Task: estimate the r²SCAN result for Hg2Zn2OF6 (Fd-3m).
Answer: max. polar LO freq. 473 1/cm

Q: What does r2SCAN and r2SCAN+rVV10 give for Cs2Sn(NH2)6 (P-3)?
A: The max. polar LO freq. is 3512 1/cm.

Task: estimate the r2SCAN and r2SCAN+rVV10 result for BaSr2Bi2 (P-3m1).
Answer: max. polar LO freq. 135 1/cm

Q: What does r2SCAN+U and HSE06 give for RbFeCr2O8 (Pnma)?
A: The max. polar LO freq. is 1064 1/cm.

Q: What does r²SCAN give for Sr2HfO4 (P42/ncm)?
A: The max. polar LO freq. is 694 1/cm.

Task: estimate the r2SCAN+U and HSE06 result for cordylite (NaBaCe2(CO3)4F).
Answer: max. polar LO freq. 1564 1/cm

Q: What does r2SCAN and r2SCAN+rVV10 give for CdIn4I6 (P4/mnc)?
A: The max. polar LO freq. is 152 1/cm.

Task: estimate the r²SCAN result for AgIn2F7 (R-3m).
Answer: max. polar LO freq. 619 1/cm

Task: estimate the r²SCAN result for RbLiO (Pnma).
Answer: max. polar LO freq. 681 1/cm

Q: What does r²SCAN give for tetragonal magnesium cobalt hydride?
A: The max. polar LO freq. is 1971 1/cm.

Task: estimate the r²SCAN result for Ba2Cu2HfS5 (C2/m).
Answer: max. polar LO freq. 337 1/cm

Task: estimate the r2SCAN and PBEsol+U result for InVSe3 (P2_1/m).
Answer: max. polar LO freq. 300 1/cm